Computed values

Task: estimate the r2SCAN result for intermetallic YScPdPt (space group F-43m, #216).
Answer: Pt 5d PDOS per atom integrated over occupied states 9.0 and barycentre of the filled part of the Pt 5d band referenced to the Fermi energy -3.73 eV

Q: What does r2SCAN give for Sr3BCNCl2 (space group Pnma, #62)?
A: The B 2p PDOS per atom integrated over occupied states is 2.1, the centroid of the occupied B 2p PDOS (E_VBM = 0) is -4.05 eV, the C 2p PDOS per atom integrated over occupied states is 4.0, the centroid of the occupied C 2p PDOS (E_VBM = 0) is -1.09 eV, the N 2p PDOS per atom integrated over occupied states is 4.5 and the centroid of the occupied N 2p PDOS (E_VBM = 0) is -2.78 eV.

Task: estimate the r2SCAN result for YZr3Ru4 (space group R-3m).
Answer: Y 4d PDOS per atom integrated over occupied states 2.2, barycentre of the filled part of the Y 4d band referenced to the Fermi energy -2.42 eV, Zr 4d PDOS per atom integrated over occupied states 2.8, barycentre of the filled part of the Zr 4d band referenced to the Fermi energy -2.59 eV, Ru 4d PDOS per atom integrated over occupied states 7.4 and barycentre of the filled part of the Ru 4d band referenced to the Fermi energy -2.31 eV

Task: estimate the r²SCAN+U result for K2MnF5·H2O (space group P21/m, #11).
Answer: H 1s PDOS per atom integrated over occupied states 0.3, centroid of the occupied H 1s PDOS (E_VBM = 0) -7.22 eV, F 2p PDOS per atom integrated over occupied states 5.7 and centroid of the occupied F 2p PDOS (E_VBM = 0) -3.54 eV

Q: What does r²SCAN+rVV10 give for Rb2YPaSe4 (space group P2/m)?
A: The Rb 4p PDOS per atom integrated over occupied states is 6.0, the barycentre of the filled part of the Rb 4p band referenced to the Fermi energy is -12.74 eV, the Y 4d PDOS per atom integrated over occupied states is 1.8, the Pa 6d PDOS per atom integrated over occupied states is 2.4, the Pa 5f PDOS per atom integrated over occupied states is 1.9 and the barycentre of the filled part of the Pa 5f band referenced to the Fermi energy is -0.85 eV.

Q: What does r²SCAN+rVV10 give for AuAsSe (space group P21/c, #14)?
A: The Se 4p PDOS per atom integrated over occupied states is 4.4 and the centroid of the occupied Se 4p PDOS (E_VBM = 0) is -3.31 eV.

Task: estimate the r2SCAN result for the lanthanum palladium zinc silicide La2Pd3ZnSi4 (space group P-4m2, #115).
Answer: Zn 3d PDOS per atom integrated over occupied states 9.9, barycentre of the filled part of the Zn 3d band referenced to the Fermi energy -7.56 eV, Si 3p PDOS per atom integrated over occupied states 3.0 and barycentre of the filled part of the Si 3p band referenced to the Fermi energy -3.19 eV

Q: What does r²SCAN+U give for Ba3Bi2MnO9 (space group P-3m1)?
A: The Ba 5p PDOS per atom integrated over occupied states is 5.9, the barycentre of the filled part of the Ba 5p band referenced to the Fermi energy is -11.69 eV, the Bi 6s PDOS per atom integrated over occupied states is 1.2, the barycentre of the filled part of the Bi 6s band referenced to the Fermi energy is -9.04 eV, the Bi 6p PDOS per atom integrated over occupied states is 1.2 and the barycentre of the filled part of the Bi 6p band referenced to the Fermi energy is -5.09 eV.